Calculated properties

Calculations on PdSe2 [R-3m] with r²SCAN+rVV10 yield a states at the Fermi level per eV per atom of its element (Pd 4d) of 0.26 and a states at the Fermi level per eV per atom of its element (Se 4p) of 0.33.
Calculations on Co<sub>15</sub>Ga<sub>2</sub>Sm<sub>2</sub> [R-3m] with DFT-r2SCAN yield a states at the Fermi level per eV per atom of its element (Sm 5d) of 0.35, a states at the Fermi level per eV per atom of its element (Co 3d) of 0.65, a states at the Fermi level per eV per atom of its element (Ga 4s) of 0.041 and a states at the Fermi level per eV per atom of its element (Ga 4p) of 0.27.